Simulation summary

We ran r²SCAN+rVV10 on Os2TiSi [Fm-3m] and found that its volume of the unit cell is 214.9 Å³ and its number of atoms in the cell is 16.
When TbMnO3 [Pnma] is calculated with AM05, the volume of the unit cell (Z = 4) is 222.0 Å³.
When LaSc2Ga3 [P4/mmm] is calculated with r²SCAN+D3(BJ)-ATM, the volume of the unit cell is 124.9 Å³ and the number of atoms in the cell is 6.
When Ta2Ru3 [Fmmm] is calculated with PET-OMat-S (machine-learned potential), the volume of the unit cell is 317.7 Å³ and the number of atoms in the cell is 20.
We ran DFT-r2SCAN on δ-TiH2 [Fm-3m] and found that its volume of the unit cell (Z = 4) is 85.73 Å³.
We ran DFT-r2SCAN on PmCuSi [P-62m] and found that its volume of the unit cell (Z = 3) is 173.5 Å³ and its volume per atom is 19.28 Å³.
We ran HSEsol on RbGaBiH [P3m1] and found that its volume of the unit cell (4 atoms) is 107.3 Å³ and its volume per atom is 26.82 Å³.
We ran SevenNet-0 (machine-learned potential) on rocksalt SnTe [Fm-3m] and found that its volume of the unit cell is 263.3 Å³ and its number of formula units Z is 4.
When Ca2MgCu [Cmcm] is calculated with DFT-r2SCAN, the volume of the unit cell (Z = 4) is 432.3 Å³ and the volume per atom is 27.02 Å³.
We ran r²SCAN-L on WRu2Ni [P4/mmm] and found that its volume of the unit cell (Z = 1) is 54.18 Å³ and its volume per atom is 13.55 Å³.
We ran MACE-MPA-0 (machine-learned potential) on RuRh [P-3m1] and found that its volume of the unit cell is 55.82 Å³, its number of formula units Z is 2 and its volume per atom is 13.95 Å³.
When CoF4 [P21/c] is calculated with r²SCANh, the volume of the unit cell (10 atoms) is 122.3 Å³ and the volume per atom is 12.23 Å³.
When CaAs2 [P21/m] is calculated with MACE-MPA-0 (machine-learned potential), the volume of the unit cell (6 atoms) is 137.6 Å³.
We ran DFT-PBE on In2Al2PAs3 [Pmm2] and found that its volume of the unit cell is 206.1 Å³ and its number of formula units Z is 1.
When Sr2HfTiO6 [Amm2] is calculated with MACE-MPA-0 (machine-learned potential), the volume of the unit cell is 268.7 Å³ and the number of formula units Z is 2.
When Pb7SnS6Se2 [C2/m] is calculated with DFT-r2SCAN, the volume of the unit cell is 867.1 Å³ and the number of atoms in the cell is 32.
We ran r²SCAN+rVV10 on Na3Bi2NpSe6 [C2/m] and found that its volume of the unit cell is 635.8 Å³ and its number of formula units Z is 2.
When Ti4C3N [Pm-3m] is calculated with DFT-PBEsol, the volume of the unit cell (Z = 1) is 77.80 Å³.
We ran DFT-HSE06 on LiScS2 [R-3m] and found that its volume of the unit cell (hexagonal axes) is 213.4 Å³ and its number of atoms in the cell is 12.
We ran MACE-MPA-0 (machine-learned potential) on TaNi2Si2 [Fmmm] and found that its volume of the unit cell (20 atoms) is 254.8 Å³.
We ran vdW-DF-C09 on Y4CuAuZn2 [Pmm2] and found that its volume of the unit cell (8 atoms) is 168.7 Å³.
We ran DFT-r2SCAN on ScPt5As [P4/mmm] and found that its volume of the unit cell (Z = 1) is 113.5 Å³.
We ran MS0 on CuO [P42/mmc] and found that its volume of the unit cell is 43.48 Å³, its number of formula units Z is 2 and its volume per atom is 10.87 Å³.
We ran DFT-r2SCAN on AgBiF4 [I4_1md] and found that its volume of the unit cell is 439.2 Å³ and its number of atoms in the cell is 24.